Computed values

CdF9K3Zn2 (P-3m1) by r²SCAN => principal component of the electric field gradient at the cadmium site -1.60 ×10²¹ V/m², EFG asymmetry (Cd) 0.00, principal component of the electric field gradient at the zinc site 0.22 ×10²¹ V/m², EFG asymmetry (Zn) 0.00, Zn NQCC (absolute value) 0.663 MHz, highest pure quadrupole resonance frequency of zinc 0.199 MHz
C10H10ClNO3 (P21) by r2SCAN+rVV10 => principal component of the electric field gradient at the nitrogen site -9.90 ×10²¹ V/m², EFG asymmetry (N) 0.04, N NQCC (absolute value) 4.89 MHz, highest pure quadrupole resonance frequency of nitrogen 3.71 MHz, principal component of the electric field gradient at the chlorine site 35.1 ×10²¹ V/m², EFG asymmetry (Cl) 0.12